Simulation summary

r2SCAN meta-GGA run on tetragonal Mg₃CaSr₂ (P4/mmm, No. 123) (remark: metallic, and in good metals electrons carry most of the heat) finished: electronic part of the thermal conductivity at 300 K derived from the electrical resistivity via the W–F law = 44 W/m·K, K/G = 1.78, longitudinal wave velocity = 4.14 km s⁻¹, transverse sound velocity = 2.35 km s⁻¹, mean sound speed = 2.61 km s⁻¹, θ_D = 237 K, minimum lattice thermal conductivity κ_min = 0.46 W/m·K
r2SCAN meta-GGA run on cubic Zr₃HfCN₃ (Pm-3m, No. 221) (remark: metallic, and in good metals electrons carry most of the heat) finished: PBEsol Wiedemann-Franz electronic thermal conductivity κ_el at 300 K = 56 W/m·K, K/G = 1.49, longitudinal wave velocity = 7.57 km s⁻¹, transverse sound velocity = 4.50 km s⁻¹, mean sound speed = 4.99 km s⁻¹, θ_D = 645 K, minimum lattice thermal conductivity κ_min = 1.7 W/m·K